Simulation summary

According to PET-OMAD-S (machine-learned potential), Se3Sn6Te2 (space group C2) has a volume of 28 A^3/atom. At the PET-OMAD-S (machine-learned potential) level, Ba2GaO6Sb (space group Fm-3m) shows a volume of 13 A^3/atom.